First-principles data

[r2SCAN+rVV10 and r2SCAN] Pd3V2S8 in P-3m1: averaged LO-phonon energy ELO = 35 meV
[r2SCAN+rVV10 and r2SCAN] MgSb in No. 61: averaged LO-phonon energy ELO = 22 meV
[r2SCAN+rVV10 and r2SCAN] CsNaTe in No. 129: averaged LO-phonon energy ELO = 15 meV
[r2SCAN+rVV10 and r2SCAN] SrCaMgAs₂ in No. 36: averaged LO-phonon energy ELO = 26 meV
[r2SCAN+rVV10 and r2SCAN] La₃BiS₆ in No. 148: averaged LO-phonon energy ELO = 35 meV
[r²SCAN] SrCa₂WO₆ in No. 146: averaged LO-phonon energy ELO = 72 meV
[r2SCAN+rVV10 and r2SCAN] InAlSe₃ in No. 36: averaged LO-phonon energy ELO = 27 meV
[r²SCAN] Sr₂PtSnO₆ in No. 14: averaged LO-phonon energy ELO = 55 meV
[r2SCAN+rVV10 and r2SCAN] La₃Au₃Sb₄ in No. 220: averaged LO-phonon energy ELO = 14 meV
[r2SCAN+rVV10 and r2SCAN] BeSiSb2 in I-42d: averaged LO-phonon energy ELO = 29 meV
[r²SCAN] NdZnPO in No. 166: averaged LO-phonon energy ELO = 48 meV
[r²SCAN] LaZn₃As₃ in No. 62: averaged LO-phonon energy ELO = 22 meV
[r²SCAN] stannite Cu2ZnGeS4 in I-42m: averaged LO-phonon energy ELO = 37 meV
[r²SCAN] epsilon-silver vanadium oxide in No. 12: averaged LO-phonon energy ELO = 61 meV
[r²SCAN] α-iron tetraphosphide: averaged LO-phonon energy ELO = 46 meV
[r²SCAN] ZnBeSe₂ in No. 115: averaged LO-phonon energy ELO = 43 meV